DFT results

Measurements on MnSc2S4 (Fd-3m) find a Curie-Weiss temperature of -23 K (spinel). With DFT (r2SCAN), we obtain for MnSc2S4 (Fd-3m) a θ_CW of -42 K.

With r2SCAN+U, we obtain for Li5Ni3Mn2O10 (P-1) a θ_CW of 91 K.

Calculations on BiCd2FeO6 (P21/c) with DFT (r2SCAN) yield a θ_CW of -279 K.

With r2SCAN+U+rVV10, we obtain for tetragonal FeLiI₄ (P4̄2c) a θ_CW of -62 K.